Calculated properties

Calculations on BaSr3Co2Pd2N2 (Fmmm) (+1% biaxial strain in the (010) plane) with r2SCAN meta-GGA yield a maximum distance from Ba to its first-shell neighbors of 2.852 Å and a perpendicular strain ε_⊥ along the (010) normal of -0.543 %.